MgRuO4 [Pnc2], at 600 K
functional: r²SCAN
heat-carrier mean free path (median): 11 nm
median velocity of the phonons responsible for heat conduction: 3.7 km/s
median relaxation time of heat-carrying phonons: 2.4 ps